Simulation summary

* NaBC5 (Pm): DFT-r2SCAN conventional cell volume (14 atoms) 155.8 Å³, volume per atom 11.13 Å³
* ZrPdSn (F-43m): DFT (LDA) conventional cell volume (12 atoms) 244.0 Å³, volume per atom 20.33 Å³
* Li2BeGe (F-43m): r2SCAN+rVV10 conventional cell volume (16 atoms) 194.1 Å³, volume per atom 12.13 Å³
* Ba4Si2N4Br2ICl (P1): DFT-HSE06 conventional cell volume 395.7 Å³, number of formula units Z 1
* MnNiRuZn (P4mm): DFT-r2SCAN conventional cell volume 50.44 Å³, number of formula units Z 1
* Al2SeS (P-6m2): r2SCAN+rVV10 conventional cell volume 186.9 Å³, number of atoms in the cell 8
* monoclinic ZrO2: PET-MAD-S 1.6 (machine-learned potential) conventional cell volume 141.8 Å³, number of formula units Z 4
* RbKC2 (Pnma): DFT-r2SCAN conventional cell volume 405.4 Å³, number of formula units Z 4
* Tl2CrS3 (C2/c): r2SCAN+rVV10 conventional cell volume (24 atoms) 590.6 Å³, volume per atom 24.61 Å³
* W3Ti (P4/mmm): TM conventional cell volume (Z = 1) 63.02 Å³
* Li3Te4NbO12 (P1): DFT-PBE conventional cell volume (20 atoms) 293.0 Å³
* Cs2PbTeSe (P21/m): r2SCAN+rVV10 conventional cell volume 479.1 Å³, number of formula units Z 2